- triclinic Bi₆MgNb₃O₁₈ in P1, triclinic: r2SCAN other spins edge below the valence band top 0.00 eV, other spins edge above the conduction band bottom 2.31 eV
- CdI2-type HfTe₂: r2SCAN+rVV10 mean Bader charge (Hf) 1.82 e, mean Bader charge (Te) -0.91 e
- orthorhombic NaNpCl₄ in Imma, orthorhombic: HSE06 calculated band gap 3.7 eV
- orthorhombic Sr₃PdAu₂ in Cmmm, orthorhombic: r2SCAN interband ε2 (0.5 eV) 28, interband ε2 (0.75 eV) 6.6, interband ε2 (1 eV) 3.4, interband ε2 (1.25 eV) 6.6, interband ε2 (1.5 eV) 15, interband ε2 (2 eV) 10
- orthorhombic Ca₅Ga₂N₄ in Cmce, orthorhombic: HSE06 calculated band gap 0.0 eV
- monoclinic Bi₂Ti₄O₁₁ in C2/c, monoclinic, v_Bi, at the chemical potential limit most favorable to the defect: r2SCAN with HSE06 band edges formation energy with Fermi level at valence band top (charge +1) 2.36 eV, formation energy with Fermi level at valence band top (charge 0) 4.09 eV, formation energy with Fermi level at valence band top (charge -3) 7.31 eV
- Hf₀.₃₆Ta₀.₂₉Al₀.₁₈Zr₀.₁₇O₂.₀₆ glass: r2SCAN+rVV10 (remark: a learned potential made the glass) density 7.53 g/cm³
- orthorhombic Ba₂Zn₅Sn in Cmcm, orthorhombic: r2SCAN nearest neighbours (Zn–Zn) 2.61 Å, nearest neighbours (Zn–Sn) 2.77 Å, nearest neighbours (Ba–Zn) 3.31 Å
- rhombohedral CsGa₇ in R3̄m, rhombohedral: r2SCAN with spin–orbit coupling (remark: The undoped crystal's own electrons and holes change the coefficient by 10 μV/K or more up to 10²⁰ per cm³ at 300 K, up to 10²⁰ at 600 K and up to 10²⁰ at 900 K, and the second set's often at heavier doping and lower temperature too. Those values, of which some even have their sign reversed, hang on the overlap, and on giving electrons and holes the same relaxation time. r2SCAN can close a real gap. HSE06 gives these bands no gap) undoped conductivity over relaxation time (a, 300 K) 180 ×10¹⁸ per Ω m s, undoped conductivity over relaxation time (a, 600 K) 170 ×10¹⁸ per Ω m s, undoped conductivity over relaxation time (a, 900 K) 160 ×10¹⁸ per Ω m s, undoped conductivity over relaxation time (c, 300 K) 21 ×10¹⁸ per Ω m s, undoped conductivity over relaxation time (c, 600 K) 18 ×10¹⁸ per Ω m s, undoped conductivity over relaxation time (c, 900 K) 16 ×10¹⁸ per Ω m s
- rhombohedral Sc₅Hf₃N₈ in R3̄m, rhombohedral, (011̄2) surface plane, Sc₃HfN₄-terminated, with Sc₂Hf₂N₄ beneath and, on the other side, Sc₂Hf₂N₄-terminated, with Sc₃HfN₄ beneath: r2SCAN mean surface energy 1.56 J/m², mean tensile surface stress averaged over directions 3.3 N/m
- monoclinic Ge₂SiAs₃ in C2/m, monoclinic: r2SCAN+rVV10 gap slope with pressure -238 meV/GPa, calculated gap slope with log volume 5.29 eV, calculated least direct gap slope with log volume 5.34 eV, hydrostatic bulk modulus 22.2 GPa
- CuBSe₂ (110) [I4̄2d] grown on carbon (110) [Fd3̄m]: r2SCAN+rVV10 with HSE06 band edges valence offset (film less substrate) 0.45 eV, conduction offset (film less substrate) -2.51 eV
- hexagonal HfSbPS₆ in P6₃22, hexagonal: r2SCAN+rVV10 formation energy -0.6 eV/atom
- BaTiAsPO8 in P3: PBEsol formation energy -2.5 eV/atom
- Ba2CaMnFe2F14 in C2/c: r2SCAN+U field gradient Vzz (Fe) -2.61 ×10²¹ V/m², field gradient's asymmetry (Fe) 0.91
- tetragonal SmCo₂Si₂ in I4/mmm, tetragonal: r2SCAN states at the Fermi level per eV per atom of its element (Sm 5d) 0.49, states at the Fermi level per eV per atom of its element (Co 3d) 0.62, states at the Fermi level per eV per atom of its element (Si 3p) 0.18